First-principles data

Task: estimate the PET-OMAD-S (machine-learned potential) result for WC-type MoN (P-6m2).
Answer: cell volume V (2 atoms) 19.79 Å³

Task: estimate the r2SCAN+rVV10 result for K2Sn(OH)6 (R-3).
Answer: cell volume (hexagonal axes) 457.2 Å³ and number of formula units Z 3

Q: What does r2SCAN meta-GGA give for CaPb3 (Pm-3m)?
A: The conventional cell volume (4 atoms) is 118.6 Å³ and the volume per atom is 29.66 Å³.

Task: estimate the r2SCAN meta-GGA result for Ta5Ni (P-1).
Answer: volume of the conventional unit cell 101.1 Å³ and number of formula units Z 1

Q: What does MACE-MPA-0 (machine-learned potential) give for Al5P4Sb (Cm)?
A: The cell volume is 443.1 Å³, the number of formula units Z is 2 and the volume per atom is 22.16 Å³.

Q: What does r2SCAN meta-GGA give for AuAl (C2/m)?
A: The volume of the unit cell (16 atoms) is 284.0 Å³.

Q: What does r2SCAN meta-GGA give for Hf3Ti2Ge3 (P6_3/mcm)?
A: The volume of the unit cell (Z = 2) is 281.4 Å³.

Task: estimate the r2SCAN meta-GGA result for CaS2 (C2/c).
Answer: unit cell volume (12 atoms) 268.0 Å³

Q: What does GGA-PBEsol give for NaSr2Ca2B3N6 (Fmmm)?
A: The cell volume V (Z = 4) is 784.4 Å³.

Q: What does r2SCAN meta-GGA give for Ca2MgH4Te (P4/mmm)?
A: The cell volume V (Z = 1) is 122.4 Å³.

Q: What does MACE-MPA-0 (machine-learned potential) give for Ba2TaPbO6 (P4/mmm)?
A: The unit cell volume is 161.6 Å³, the number of formula units Z is 1 and the volume per atom is 16.16 Å³.

Q: What does r2SCAN meta-GGA give for Fe2Pd3Pt2Ni (Amm2)?
A: The volume of the unit cell (Z = 2) is 222.9 Å³.

Task: estimate the PET-OMAD-S (machine-learned potential) result for MgY3N (Pm-3m).
Answer: volume of the unit cell 111.0 Å³ and number of atoms in the cell 5

Task: estimate the GGA-PBEsol result for NaFeSb2O6 (R3) (remark: not the ground state; doubtful: it relaxed to a cell whose proportions differ from the given one's by over 8%).
Answer: unit cell volume (hexagonal axes, Z = 3) 393.6 Å³

Q: What does r2SCAN meta-GGA give for Mn6N5 (C2/m)?
A: The unit cell volume is 215.6 Å³, the number of atoms in the cell is 22 and the volume per atom is 9.800 Å³.

Q: What does r2SCAN meta-GGA give for CsRb2AgF4 (Imm2)?
A: The cell volume is 349.9 Å³, the number of atoms in the cell is 16 and the volume per atom is 21.87 Å³.

Task: estimate the r2SCAN meta-GGA result for CsPb2 (P6_3/mmc).
Answer: unit-cell volume (6 atoms) 271.7 Å³

Q: What does optB88-vdW give for ordered W0.5Mo0.5Se2 (Cm)?
A: The unit cell volume (12 atoms) is 258.7 Å³ and the volume per atom is 21.56 Å³.

Q: What does r2SCAN+D4 give for (C2H6O)(Cl2) (P2_1/m)?
A: The volume of the unit cell is 254.5 Å³ and the number of atoms in the cell is 22.

Task: estimate the GGA-PBE result for Li5Ta3Cr3 (Cmcm).
Answer: unit cell volume (44 atoms) 704.4 Å³ and volume per atom 16.01 Å³

Q: What does r2SCAN meta-GGA give for Ag2WO4 (Pmn2_1)?
A: The unit-cell volume (Z = 2) is 215.5 Å³ and the volume per atom is 15.39 Å³.

Task: estimate the PET-MAD-S 1.6 (machine-learned potential) result for CaPdZnGe (R3m).
Answer: unit cell volume (hexagonal axes) 247.1 Å³ and number of atoms in the cell 12

Q: What does r2SCAN+rVV10 give for Li2BaGeSe4 (I-42m)?
A: The unit cell volume (16 atoms) is 406.2 Å³.

Q: What does PBEsol+D3 give for NaOH (Pbcm)?
A: The cell volume V (Z = 4) is 108.4 Å³ and the volume per atom is 9.029 Å³.

Q: What does PET-OMat-S (machine-learned potential) give for Ti2ZrRuN4 (P-6m2)?
A: The volume of the conventional unit cell (Z = 1) is 84.85 Å³.

Task: estimate the PET-OMat-S (machine-learned potential) result for Ce2Zn17 (R-3m).
Answer: cell volume V (hexagonal axes) 943.2 Å³, number of formula units Z 3 and volume per atom 16.55 Å³

Task: estimate the GGA-PBEsol result for TiSn3S4Te4 (R3m).
Answer: cell volume (hexagonal axes) 994.2 Å³ and number of atoms in the cell 36

Task: estimate the DFT-LDA result for PtZnSi2 (P-3m1).
Answer: conventional cell volume (4 atoms) 64.61 Å³

Task: estimate the GGA-PBEsol result for AuCuIn2Pb4 (P3m1).
Answer: volume of the conventional unit cell 209.4 Å³ and number of atoms in the cell 8

Q: What does PET-OMat-S+D3(BJ) (machine-learned potential) give for Mg2BeS2Se (I4mm)?
A: The unit cell volume is 198.5 Å³, the number of atoms in the cell is 12 and the volume per atom is 16.54 Å³.

Q: What does r2SCAN+rVV10 give for Na(H2S)(SeH) (C2/m)?
A: The unit cell volume is 549.8 Å³ and the number of atoms in the cell is 24.

Q: What does r2SCAN+U+rVV10 give for CrRuBr6 (P-62m)?
A: The volume of the conventional unit cell (Z = 2) is 435.7 Å³.